DFT results

Task: estimate the HSE06 with spin–orbit coupling result for electron carriers in alpha-K2ZnBr4.
Answer: absolute Seebeck coefficient S(T = 300 K) at doping level N = 1e+18 cm⁻³ -366 μV K⁻¹, absolute Seebeck coefficient S(T = 300 K) at doping level N = 1e+19 cm⁻³ -180 μV K⁻¹ and absolute Seebeck coefficient S(T = 300 K) at doping level N = 1e+20 cm⁻³ -53 μV K⁻¹